Compound  Symmetry  Case  Functional  Remark  Result
Ruddlesden–Popper Sr3Ti2O7  -  vanadium dopant on a Ti site  HSE06  -  zero-phonon line (ZPL) for hole capture at q = 0 1.81 eV; relaxation energy for hole capture in charge state 0 0.99 eV; average phonon energy for hole capture in charge state 0 84 meV; lower bound to the Huang-Rhys S factor for hole capture at a centre in charge state 0 11.9; classical NMP hole-capture barrier (initial charge state 0) 0.17 eV; PL peak position for radiative hole capture by the 0 charge state 0.81 eV
trigonal ordered RbGeP0.5As0.5  P3m1  -  PBEsol  -  cell parameter a 3.844 angstrom; cell length c 12.81 angstrom; ρ_calc 4.276 g/cc; avg. NN distance r_NN 2.784 angstrom
monoclinic MgMnAu2O6  C2/c  -  HSE06  -  highest Mn on-site moment magnitude within atom-centered spheres 2.50 Bohr magnetons
Y2Rh5Sb3  Cmc21  121Sb Mössbauer spectrum  r2SCAN  -  average Mössbauer isomer shift (IS) referenced to InSb 2.52 mm/s
Ge11Si  C2  neutral Si vacancy, 48-atom cell  r2SCAN  -  calculated E_gap (HOMO-LUMO) 0.000 eV
SOCl2  P21/m  at 2 GPa  r²SCAN+D3(BJ)  -  lowest zone-center optical phonon frequency (negative if imaginary) 57.82 cm-1
triclinic C16H15  P-1  under an applied pressure of 1 GPa  rVV10  doubtful: the cell isn't fully relaxed  volume per atom 8.1 Å³ per atom
SmCuSn  P63/mmc  -  r2SCAN  -  spectral width of the indefinite-permittivity range 0.12 eV; interband ε_2 averaged over 800–2500 nm 28
Rb2LiPO4  Cmc21  electrons  r²SCAN + spin-orbit coupling  -  Seebeck coefficient at 300 K and a carrier concentration of 1e+18 cm⁻³ -395 uV/K; Seebeck coefficient at 300 K and a carrier concentration of 1e+19 cm⁻³ -205 uV/K; Seebeck coefficient at 300 K and a carrier concentration of 1e+20 cm⁻³ -64 uV/K
orthorhombic Pt2AgIn  Cmmm  -  r2SCAN  -  optical dielectric constant (real part, 633 nm) -5.8; Im(ε) at 633 nm 20
tetragonal CoZn  P4/nmm  -  r2SCAN  -  unscreened Drude ħω_p 6.95 eV; lowest principal unscreened plasma frequency 6.40 eV; lowest plasmon frequency 14.12 eV; Q_LSP (−ε′/ε″) at 633 nm 0.34; solar absorptance of an opaque sample 33 %; visible light transmittance of a 10 nm film 24 %
monoclinic Sr4P2O  P21/m  -  r²SCAN+rVV10  -  conduction-band density-of-states effective mass 0.27 m₀; effective density of states for electrons at T = 300 K 3.6e+18 cm⁻³; CB1–CB2 separation 0.34 eV; effective mass (holes) 0.63 m₀; density of states effective mass of holes 2.1 m₀; effective valence band density of states (300 K) 7.8e+19 cm⁻³